{"formula": "Sr2Zr3O8", "sg": "C2/m", "case": "Al on Zr's site, site 2a at 0 0 0", "xc": "HSE06", "remark": "further charges may be stable", "(1+/1−) thermodynamic transition level above the valence band edge [eV]": 1.42, "(1+/1−) thermodynamic transition level below the conduction band edge [eV]": 4.09}
{"formula": "orthorhombic MnTe5", "sg": "Cmmm", "xc": "r2SCAN+rVV10", "enthalpy of formation [eV atom⁻¹]": -0.15}
{"formula": "orthorhombic Co3Ga2Ge", "sg": "Cmmm", "xc": "r2SCAN, from the Fermi surface", "mean plasma energy ħω_p [eV]": 5.51}
{"formula": "Fe3Ni2Pt6Sn2", "sg": "I-43m", "xc": "r2SCAN", "calculated band gap E_g [eV]": 0.00}
{"formula": "orthorhombic Hf2ZrTaSi2", "sg": "Fmm2", "case": "W-for-Hf substitution, substituted fraction x = 1/12", "xc": "PBEsol", "near-Fermi-level density of states (DOS, window half-width ≈ 0.4 eV) [states/eV per atom]": 0.466}
{"formula": "monoclinic Sr2Y3Te6 (131) surface", "sg": "C2/m", "xc": "r2SCAN+rVV10", "WF [eV]": 3.09}
{"formula": "CaScAuZn", "sg": "P4mm", "xc": "r2SCAN", "CIE 1976 lightness": 75, "a* coordinate in CIELAB color space": 5, "b*": 7, "C* (CIELAB color)": 8}
{"formula": "orthorhombic Gd2US5 (001) surface", "sg": "Pnma", "case": "S termination above S and 2 S", "xc": "r2SCAN", "direction-averaged surface stress (tensile positive) [N/m]": 1.4}